Calculated properties

Hf4Ti2Ga3C3 (hafnium titanium gallium carbide) [C2/c] by DFT (r2SCAN) → unit-cell volume 733.0 Å³, number of atoms in the cell 48, volume per atom 15.27 Å³
CsKH6SnO6 [R3] by DFT (r2SCAN) → unit-cell volume (hexagonal axes, 45 atoms) 524.5 Å³
Ti2MoB4 (titanium molybdenum boride) [Pmm2] by DFT (r2SCAN) → unit-cell volume (Z = 1) 66.43 Å³
Ir8FeCo intermetallic [Cmmm] by MACE-MPA-0 (machine-learned potential) → unit-cell volume 278.8 Å³, number of atoms in the cell 20
Tb7RuI12 (terbium ruthenium iodide) [R-3] by r²SCAN+rVV10 → unit-cell volume (hexagonal axes) 2220 Å³, number of formula units Z 3, volume per atom 37.00 Å³
Pb6ZnSe7 (lead zinc selenide) [R-3m] by GFN1-xTB (tight binding) → unit-cell volume (hexagonal axes, Z = 3) 1070 Å³, volume per atom 25.47 Å³
Pd4Zn3Al intermetallic [I4/mmm] by hybrid DFT (HSE06) → unit-cell volume (Z = 2) 226.7 Å³
SrCdS2O8 [Amm2] by SevenNet-l3i5 (machine-learned potential) → unit-cell volume (Z = 2) 335.3 Å³